Computed values

Formula & Symmetry & Theory & Volume of the unit cell [Å³] & Number of formula units Z \\
\hline
Cr2O3 & Pbcn & DFT (r2SCAN) & 187.0 & 4 \\